{"formula": "LiTlPbF6", "sg": "P312", "xc": "r²SCAN", "heat of formation [eV per atom]": -2.43}
{"formula": "ordered Zr0.5Ti0.5Fe", "sg": "P4/mmm, #123", "xc": "r2SCAN with spin–orbit coupling", "dimensionless magnetic hardness (κ)": 1.99, "theoretical (BH)_max [kJ/m³]": 16, "spin contribution to the magnetization [T]": 0.28}
{"formula": "Li4CuAgSb2", "sg": "P-4m2", "xc": "r²SCAN", "heat of formation [eV per atom]": -0.49}
{"formula": "Sc8C3OS4", "sg": "R-3m, #166", "xc": "r²SCAN", "interband contribution to ε_2 at 0.5 eV": 5.2, "interband contribution to ε_2 at 0.75 eV": 1.4, "interband contribution to ε_2 at 1 eV": 0.94, "interband contribution to ε_2 at 1.25 eV": 0.64, "interband contribution to ε_2 at 1.5 eV": 0.87, "interband contribution to ε_2 at 2 eV": 3.9}
{"formula": "HfMn2Ge2", "sg": "I4/mmm", "xc": "r²SCAN", "number of 5d electrons per hafnium atom in filled states": 3.1, "centre of gravity of the occupied Hf 5d states with respect to the Fermi energy [eV]": -2.69, "number of 3d electrons per manganese atom in filled states": 5.9, "centre of gravity of the occupied Mn 3d states with respect to the Fermi energy [eV]": -2.28, "number of 4s electrons per germanium atom in filled states": 1.3, "centre of gravity of the occupied Ge 4s states with respect to the Fermi energy [eV]": -9.88}
{"formula": "GdTa7O19", "sg": "P-6c2, #188", "xc": "r²SCAN", "mean Bader atomic volume of gadolinium [Å3]": 15.4, "mean Bader atomic volume of tantalum [Å3]": 8.9, "mean Bader atomic volume of oxygen [Å3]": 13.2}
{"formula": "TiSi/Si(111) stack, with H segregation", "xc": "r²SCAN", "interface energy E_int [J/m²]": 1.33}
{"formula": "Sc5HfCo6", "sg": "Cmmm", "xc": "r²SCAN", "N(E_F) with SOC [per eV per atom]": 0.35, "cohesive energy including spin-orbit coupling [eV per atom]": 4.82}